Calculated properties

r²SCAN+rVV10 gives ZnNiP2S6 (space group Cc) a magnetic moment of 0.00 μB/formula unit.
GGA-PBEsol gives γ′-AlNi3 (space group Pm-3m) a total spin moment of 0.68 μB/formula unit.
WC gives half-Heusler NiMnSb (space group F-43m) a total spin moment of 4.00 μB/formula unit.
r2SCAN meta-GGA gives monoclinic AlHF2 (space group C2/c, #15) a magnetic moment of 0.00 μB per formula unit.
r²SCAN+rVV10 predicts that MnP-type PtSi has a net magnetic moment of 0.00 μB per formula unit.
r²SCAN+rVV10 predicts that monoclinic Ag3ScO3 (space group P2_1/m, #11) has a net magnetic moment of 0.00 μB per formula unit.
HSE06 hybrid DFT predicts that PbHf3O8 (space group P2) has a total magnetic moment per formula unit of 0.00 μB.
r²SCAN+rVV10 predicts that BaInP (space group Pnma) has a magnetic moment of 0.00 μB/formula unit.
r2SCAN meta-GGA predicts that hexagonal CsPbO(CO3) (space group P-6, #174) has a total magnetic moment per formula unit of 0.00 μB.
r²SCAN+U predicts that K2Co(SeO3)2 (space group C2/m) (remark: the magnetic order is undecided) has a total spin moment per formula unit of 0.00 μB.
GGA-PBEsol gives rhombohedral EuSnSeTe (space group R-3m, #166) (remark: another spin order may be lower) a net magnetic moment of 6.99 μB per formula unit.
r2SCAN meta-GGA gives orthorhombic MnCo2 (space group Cmcm, #63) a magnetic moment per formula unit of 7.04 μB.
r2SCAN meta-GGA predicts that rhombohedral Cs2YZn3F12 (space group R-3m, #166) has a total spin moment of 0.00 μB per formula unit.
r²SCAN+rVV10 gives monoclinic ZrSnO4 (space group P2/c, #13) a total magnetic moment of 0.00 μB per formula unit.
r2SCAN meta-GGA gives monoclinic Dy3GaTe2 (space group C2/m, #12) (remark: 4f moments left out) a total magnetic moment per formula unit of 0.00 μB.
r²SCAN+rVV10 gives MgTe8 (space group P1) a total magnetic moment of 0.00 μB per formula unit.
HSE06 hybrid DFT gives tetragonal FePd2Ga (space group P4/mmm, #123) (remark: another spin order may be lower) a magnetic moment per formula unit of 3.52 μB.
r2SCAN meta-GGA predicts that Hf3Ge2 (space group P4/mbm) has a total magnetic moment per formula unit of 0.00 μB.
r²SCAN+rVV10 predicts that monoclinic SeCl2 (space group C2, #5) has a total magnetic moment per formula unit of 0.00 Bohr magnetons.
r2SCAN meta-GGA predicts that hexagonal ThHfPd6 (space group P6_3/mmc, #194) has a total magnetic moment of 0.00 μB per formula unit.
r²SCAN+rVV10 gives SnAs7 (space group R-3m) a magnetic moment per formula unit of 0.00 μB.
r2SCAN meta-GGA predicts that tetragonal Sc3Ag4 (space group I4/mmm, #139) has a total spin moment of 0.00 μB/formula unit.
r2SCAN meta-GGA predicts that orthorhombic SrNiO3 (space group Pnma, #62) has a net magnetic moment of 0.00 μB per formula unit.
r²SCAN+rVV10 predicts that rhombohedral HgCd4Se5 (space group R3m, #160) has a total magnetic moment per formula unit of 0.00 Bohr magnetons.